Calculated properties

crystal & symmetry & method & result \\
\hline
ordered AgIn$_{0.5}$Al$_{1.5}$ & Fmm2 & MACE-MPA-0 (machine-learned potential) & volume of the conventional unit cell 460.8 Å³; number of atoms in the cell 24 \\
Ag2 Au1 Sn1 & I$\bar{4}$m2 & PBEsol & conventional cell volume (8 atoms) 146.3 Å³ \\
MnICl & P21/c & r2SCAN+U+rVV10 & cell volume V 352.9 Å³; number of atoms in the cell 12 \\
AuAlO3 & C2/c & PBEsol & volume of the conventional unit cell 225.5 Å³; number of atoms in the cell 20 \\
Mg7Ta & Fm-3m & EAM (force field) & unit cell volume 700.0 Å³; number of atoms in the cell 32; volume per atom 21.87 Å³ \\
Ba4 Bi3 Hg1 O12 & I4$_{1}$/a & r2SCAN+rVV10 & volume of the unit cell (80 atoms) 1270 Å³ \\
P2 Sc1 & P6/mmm & r²SCAN & volume of the unit cell 49.98 Å³; number of formula units Z 1 \\
ordered Ge$_{0.5}$Si$_{3.5}$C & Imm2 & PBEsol & cell volume V (20 atoms) 311.6 Å³ \\
Cr2 Mo3 N4 Nb2 W1 & I4mm & SevenNet-l3i5 (machine-learned potential) & volume of the conventional unit cell 288.5 Å³; number of atoms in the cell 24 \\
Mn1 Si2 & P4/mmm & TM & cell volume V 38.75 Å³; number of atoms in the cell 3; volume per atom 12.92 Å³ \\
O12 Sb4 Tl3 & R$\bar{3}$ & r²SCAN & unit-cell volume (hexagonal axes, 57 atoms) 927.4 Å³ \\
Ba3 Li4 Sb4 & Immm & r2SCAN+rVV10 & volume of the unit cell (Z = 2) 628.8 Å³; volume per atom 28.58 Å³ \\